First-principles data

[r²SCAN+rVV10] C13H8Cu2N2O5 [C2/c]: energy above the convex hull = 236 meV/atom, atomization energy per atom = 5.33 eV per atom, density = 1.99 g/cm³
[DFT (r2SCAN)] copper interstitial at the interface between In0.5Ga0.5P and the GaAs(001) substrate, incorporated dose: 1.56x10^14 at/cm2: relative energy of an interstitial in the bulk of GaAs (main interface site as zero) = 0.22 eV, energy at an interstitial site in the interface with respect to the main interfacial site = 0.00 eV, relative energy of an interstitial in the bulk of In0.5Ga0.5P (main interface site as zero) = -0.02 eV
[r²SCAN+D3(BJ)] C6H16Al2Cl4N2 [No. 2], uniaxial strain ∥ [010]: +0.5%: calculated band gap = 6.12 eV
[hybrid DFT (HSE06)] non-crystalline O0.6Al0.4, Rh incorporated on the Al site, arithmetic mean over sites (remark: this method missed its lab check; a learned potential made the glass): unrelaxed charge transition level from E_VBM, +1 → 0 in the +1 geometry = 2.52 eV, E_C − E_t, vertical transition +1 → 0 = 2.94 eV, unrelaxed charge transition level from E_VBM, 0 → +1 in the 0 geometry = 0.16 eV, E_C − E_t, vertical transition 0 → +1 = 5.30 eV, unrelaxed charge transition level from E_VBM, 0 → -1 in the 0 geometry = 4.68 eV, E_C − E_t, vertical transition 0 → -1 = 0.79 eV
[r²SCAN+D3(BJ)] InGa2AlAs4 [No. 25], under biaxial strain of -1.6% in the (001) plane: calculated smallest direct gap = 1.100 eV
[vdW-DF2] γ′-trinickel aluminide [No. 221]: magnetic moment per atom = 0.17 μB/atom [measured: saturation moment per atom = 0.0575 μB (L12)]
[r²SCAN+U] Rb2AgPu3O12 [No. 166]: ΔE_f = -2.10 eV per atom
[r²SCAN with HSE06 band edges] Hf5Sn3–AlGaSb2(001) interface (remark: this method failed its lab check): Schottky barrier height for electrons = 0.46 eV, Schottky barrier height for holes = 0.39 eV
[DFT (r2SCAN)] Y3Sc4InN8 [No. 160], neutral vacancy on the N sublattice (site 3 of 8), 48-atom simulation cell: average outward breathing displacement of the defect's nearest neighbours = 0.125 Å, largest host-atom relaxation distance = 0.127 Å
[DFT (r2SCAN)] Pd5AlSb [P4/mmm]: interband ε_2 averaged over 800–2500 nm = 51
[DFT (r2SCAN)] NbPt8 [No. 139]: small-sphere absorption in water over the 400–700 nm range = 8.7 μm²/μm³, small-sphere absorption in water over the 700–1350 nm range = 3.3 μm²/μm³
[DFT (r2SCAN)] Y2HfN3 [No. 71]: mean atomic volume = 13.4 Å³ per atom